La5MgRe3O16 [P-1], (001) surface, ending in half a plane of La over O, from the bulk band edges / HSE06 hybrid DFT / surface ionization energy 4.89 eV
(0 0 1) Mg₃WO₆ surface [P2₁/c], 11.3 Å film / N12-SX / surface ionization energy 6.81 eV
(1 0 0) Na₃CoO₂ surface [P4₂/mnm], 13.9 Å film / DFT (PBEsol) / surface ionization energy 2.29 eV
C7H6CuMo2N4O7 [P-1], (011) surface, ending in O (out of OH2) over 2 H (out of OH2) and N, from the bulk band edges / r2SCAN+rVV10 / surface ionization energy 7.15 eV